DFT results

| Compound | Symmetry | Functional | Result |
|---|---|---|---|
| Ni5Al4Si | P4/mmm | SevenNet-0 (machine-learned potential) | volume of the unit cell (10 atoms) 119.2 Å³ |
| Sr₃B₄H₁₂O₃ | Cmc2₁, no. 36 | DFT-r2SCAN | volume of the unit cell (Z = 4) 978.6 Å³ |
| ScGeSbO₆ | P321, no. 150 | DFT-r2SCAN | volume of the unit cell (Z = 3) 289.7 Å³; volume per atom 10.73 Å³ |
| TaNbSiTe4 | P21/c | r2SCAN+rVV10 | volume of the unit cell 1458 Å³; number of formula units Z 8 |